According to DFT-r2SCAN, YCo₃O₆ (space group C2/m, #12) (temperature: 300) has a lattice thermal conductivity in its best direction at 300 K by the Boltzmann equation in r2SCAN of 44.50 W/(m K), a mean lattice thermal conductivity with one isotope of each element at 300 K by the Boltzmann equation in r2SCAN of 31.36 W/(m K), a share of the heat-carrying phonons' scattering that is by four-phonon collisions at 300 K by the Boltzmann equation in r2SCAN of 4 % and a free path beyond which half of the heat is carried at 300 K by the Boltzmann equation in r2SCAN of 36.1 nm.
At the DFT-r2SCAN level, ZnRh₂O₄ (space group Fd3̄m, #227) (temperature: 300) shows a lattice thermal conductivity in its best direction at 300 K by the Boltzmann equation in r2SCAN of 52.31 W/(m K), a mean lattice thermal conductivity with one isotope of each element at 300 K by the Boltzmann equation in r2SCAN of 54.62 W/(m K), a share of the heat-carrying phonons' scattering that is by four-phonon collisions at 300 K by the Boltzmann equation in r2SCAN of 6 % and a free path beyond which half of the heat is carried at 300 K by the Boltzmann equation in r2SCAN of 183.6 nm.